DFT results

With r²SCAN, we obtain for Ni5Rh4Cu [C2/m] an E_f of 0.05 eV atom⁻¹.
With r²SCAN+U, we obtain for CuO4Sr [P-1, triclinic] an E_f of -1.33 eV atom⁻¹.
Calculations on AlFeH6K [P312, trigonal] with r²SCAN yield an E_f of -0.23 eV atom⁻¹.
With LDA, we obtain for CsKMg2P2 [P4mm, tetragonal] an E_f of -0.70 eV atom⁻¹.
Calculations on Ni2PdSn [P63/mmc, hexagonal] with r²SCAN yield an E_f of -0.10 eV atom⁻¹.
Calculations on Ce2Ge3O9 [P-1, triclinic] with r²SCAN+U yield an E_f of -2.68 eV atom⁻¹.
Calculations on Sr2PaS4 [Pbam] with r²SCAN+rVV10 yield an E_f of -2.25 eV atom⁻¹.
Calculations on C2Sc3 [P-3m1, trigonal] with RPA@r²SCAN yield an E_f of -0.56 eV atom⁻¹.
Calculations on AsCuGeSe [Pca21, orthorhombic] with r²SCAN yield an E_f of -0.18 eV atom⁻¹.
Calculations on SrPd2In4 [Pnma] with r²SCAN yield an E_f of -0.59 eV atom⁻¹.
Calculations on HfNi2Rh5 [I4/mmm, tetragonal] with PET-OMat-S (machine-learned potential) yield an E_f of -0.32 eV atom⁻¹.
Calculations on Mg2Be3(PO4)3(OH)·6H2O [P63, hexagonal] with r²SCAN yield an E_f of -1.96 eV atom⁻¹.
Calculations on As2CaRb2Sr [P-4m2, tetragonal] with r²SCAN+rVV10 yield an E_f of -0.99 eV atom⁻¹.
Calculations on C3GeSi3 [R3m, rhombohedral] with r²SCAN yield an E_f of 0.51 eV atom⁻¹.
With GGA-PBEsol, we obtain for GaSiSr [I41md, tetragonal] an E_f of -0.47 eV atom⁻¹.
Calculations on V12CuAl3 [Pmmm] with r²SCAN yield an E_f of -0.12 eV atom⁻¹.
Calculations on Cs2AgInAt6 [Fm-3m] with r²SCAN+rVV10 yield an E_f of -0.84 eV atom⁻¹.
With r²SCAN+rVV10, we obtain for Ge2ScSe6V [Fdd2, orthorhombic] an E_f of -0.81 eV atom⁻¹.
Calculations on BaHf6N9 [P-1, triclinic] with r²SCAN yield an E_f of -1.66 eV atom⁻¹.
With r²SCAN, we obtain for B6Bi4O15 [C2/c, monoclinic] an E_f of -2.12 eV atom⁻¹.
With WC, we obtain for CaGeIr2Si [I4mm, tetragonal] an E_f of -0.81 eV atom⁻¹.
Calculations on post-perovskite CaO3Sn with r²SCAN yield an E_f of -2.47 eV atom⁻¹.
Calculations on BaSrHgP2 [Cmc21] with SevenNet-l3i5 (machine-learned potential) yield an E_f of -0.87 eV atom⁻¹.
Calculations on AgBr6PbTl2 [P21/c, monoclinic] with r²SCAN+rVV10 yield an E_f of -0.79 eV atom⁻¹.
With r²SCAN+SOC, we obtain for AgRbSeTe2 [C2/c, monoclinic] an E_f of -0.45 eV atom⁻¹.
Calculations on Ba4SnSiS8 [Pm] with LDA (remark: doubtful: it includes the strain energy of another functional's geometry) yield an E_f of -1.63 eV atom⁻¹.
Calculations on MgO6P3Rb [R3, rhombohedral] with GGA-PBEsol yield an E_f of -1.97 eV atom⁻¹.
Calculations on BaO6SrTaTl [F-43m, cubic] with GGA-PBEsol yield an E_f of -2.46 eV atom⁻¹.
Calculations on AgPt5Sc4 [P4/mmm, tetragonal] with r²SCAN yield an E_f of -1.12 eV atom⁻¹.
With HSE, we obtain for TaNbV4 [F-43m] (remark: doubtful: it includes the strain energy of another functional's geometry) an E_f of -0.13 eV atom⁻¹.
Calculations on KC [Immm] with GGA-PBEsol yield an E_f of 0.30 eV atom⁻¹.
With r²SCAN, we obtain for Ag7NaO24Ta8 [R3, rhombohedral] an E_f of -2.31 eV atom⁻¹.